Hg4 Mg1 S1 Te4 (I-4m2) by r²SCAN → unit cell volume 662.1 Å³, number of formula units Z 2
Mn3CoNi2 (R32) by r²SCAN → cell volume (hexagonal axes, 18 atoms) 219.2 Å³